{"formula": "As1 In2 P1", "sg": "P4/mmm", "case": "m/n superlattice, m = 3, n = 3", "xc": "DFT-r2SCAN", "bulk modulus K [GPa]": 78}
{"formula": "LaCoSi", "sg": "P4/nmm", "case": "on the lattice of YCoSi", "xc": "SevenNet-0 (machine-learned potential)", "lowest optical phonon frequency at Γ (imaginary shown as negative) [cm^-1]": 48.07}
{"formula": "Ba2AgO2Br", "sg": "R-3m", "xc": "r²SCAN+rVV10", "E_above_hull [meV/atom]": 27, "cohesive energy [eV/atom]": 4.64, "ρ [g/cm3]": 5.14}
{"formula": "Ge2 Ni1 Pd1", "sg": "P2_1/m", "xc": "DFT-r2SCAN", "nickel electric field gradient (Vzz) [×10²¹ V/m²]": -1.92, "η of the EFG at Ni": 0.01, "abs(CQ) for Ni [MHz]": 7.52, "highest NQR transition frequency for Ni [MHz]": 3.76, "palladium electric field gradient (Vzz) [×10²¹ V/m²]": 3.20, "η of the EFG at Pd": 0.21}
{"formula": "Ni5 Si2", "sg": "C2/c", "xc": "DFT-r2SCAN", "R(450 nm) [%]": 42, "R(550 nm) [%]": 53, "R(633 nm) [%]": 57, "R(650 nm) [%]": 58}
{"formula": "Sn2 Sr1 Te3", "sg": "Immm", "xc": "DFT-PBEsol", "polycrystalline transverse sound velocity [km s⁻¹]": 1.938, "elastic-constant Debye temperature TD [K]": 200.2}
{"formula": "rocksaline MgMoN2", "case": "shear strain of +6.75% between the [0001] and [11-20] directions", "xc": "PBE0-1/3", "calculated energy gap [eV]": 2.29}
{"formula": "O2 Sn1 Sr1", "sg": "Pmmn", "xc": "r²SCAN+rVV10", "remark": "elastically unstable", "ρ [g/cm3]": 4.82}
{"formula": "HfTaAl", "sg": "P63/mmc", "xc": "MACE-MPA-0 (machine-learned potential)", "C44 [GPa]": 56.66, "Poisson's ratio (Hill)": 0.317, "longitudinal wave velocity of the polycrystalline aggregate [km s⁻¹]": 4.705, "polycrystalline transverse sound velocity [km s⁻¹]": 2.437, "elastic-constant Debye temperature TD [K]": 309.2}
{"formula": "Ba1 Co1 Fe1 P2", "sg": "I-4m2", "case": "(100)-oriented surface, thickness t = 3.7 Å", "xc": "HSE12s", "remark": "doubtful: it includes the strain energy of another functional's geometry", "E_surf [J/m²]": -0.01}
{"formula": "S4 Si1 Zn2", "sg": "I-4", "xc": "DFT-r2SCAN", "rigidity modulus [GPa]": 33, "Young's modulus of elasticity [GPa]": 82}
{"formula": "NbGe2–In2AsP(001) interface", "xc": "DFT-r2SCAN", "specific interfacial energy [J/m²]": 1.05}
{"formula": "Mn3Pt12Sn", "sg": "P4/mmm", "xc": "DFT-r2SCAN", "3d orbital population per Mn atom (occupied states)": 5.5, "band center ε_3d − EF of occupied Mn states [eV]": -2.87, "5d orbital population per Pt atom (occupied states)": 9.0, "band center ε_5d − EF of occupied Pt states [eV]": -3.43, "5s orbital population per Sn atom (occupied states)": 1.4, "band center ε_5s − EF of occupied Sn states [eV]": -8.16}
{"formula": "Ir2 Rh2 Y3 Zr1", "sg": "P4mm", "case": "m/n superlattice, m = 2, n = 2", "xc": "DFT-PBEsol", "volume per atom [Å3/atom]": 18.9}
{"formula": "Cr1 O6 Pd1 Te1", "sg": "P4_2nm", "xc": "DFT-r2SCAN", "chromium electric field gradient (Vzz) [×10²¹ V/m²]": 2.13, "η of the EFG at Cr": 0.78, "abs(CQ) for Cr [MHz]": 7.74, "highest NQR transition frequency for Cr [MHz]": 4.25, "tellurium electric field gradient (Vzz) [×10²¹ V/m²]": 6.62, "η of the EFG at Te": 0.43}
{"formula": "Ga1 Hf1 Ni1 Pd1", "sg": "F-43m", "xc": "r²SCAN+rVV10", "volume per atom [Å3/atom]": 14.9}
{"formula": "Ca1 Cr2 Hf1 O6", "sg": "R3", "case": "Sn_Cr (site 1 of 2), 1-in-8 replacement", "xc": "vdW-DF", "net spin magnetization integrated over the cell [Bohr magnetons]": 4, "largest local magnetic moment (spin contribution) [Bohr magnetons]": 2.810}
{"formula": "HfMnP", "sg": "Pnma", "xc": "DFT-r2SCAN", "ΔHf [eV/atom]": -1.04}
{"formula": "Os1 Sb1 Te1", "sg": "P2_1/c", "case": "valence-band holes", "xc": "HSE06 + spin-orbit coupling", "S at carrier concentration 1e+18 cm⁻³ and T = 900 K [uV/K]": 745, "S at carrier concentration 1e+19 cm⁻³ and T = 900 K [uV/K]": 557, "S at carrier concentration 1e+20 cm⁻³ and T = 900 K [uV/K]": 361, "S at carrier concentration 1e+21 cm⁻³ and T = 900 K [uV/K]": 172}
{"formula": "Ba2 Nb1 O6 Tl1", "sg": "C2/m", "xc": "DFT-r2SCAN", "magnetization M [Bohr magnetons per atom]": 0.00}
{"formula": "Ag1 Br6 Fr2 La1", "sg": "Fm-3m", "xc": "r²SCAN+rVV10", "calculated minimum direct band gap [eV]": 3.76, "calculated band gap with SOC [eV]": 3.62, "calculated lowest direct bandgap including spin-orbit interaction [eV]": 3.62}
{"formula": "Co2MnGa", "sg": "P4/mmm", "xc": "DFT-r2SCAN", "elastic stiffness constant C11 [GPa]": 344, "elastic stiffness constant C12 [GPa]": 64.2, "elastic stiffness constant C13 [GPa]": 149, "elastic stiffness constant C33 [GPa]": 249, "elastic stiffness constant C44 [GPa]": 141, "elastic stiffness constant C66 [GPa]": 52.0}
{"formula": "EuO(NO3)", "sg": "Aem2", "xc": "r²SCAN+rVV10", "layer thickness between outermost atomic planes [Å]": 8.88, "interlayer distance in the bulk crystal [Å]": 9.53, "shortest interatomic distance between layers [Å]": 2.83}
{"formula": "TiP2S6", "sg": "Fdd2", "case": "electrons", "xc": "HSE06 + spin-orbit coupling", "S at carrier concentration 1e+18 cm⁻³ and T = 300 K [uV/K]": -692, "S at carrier concentration 1e+19 cm⁻³ and T = 300 K [uV/K]": -494, "S at carrier concentration 1e+20 cm⁻³ and T = 300 K [uV/K]": -299, "S at carrier concentration 1e+21 cm⁻³ and T = 300 K [uV/K]": -115}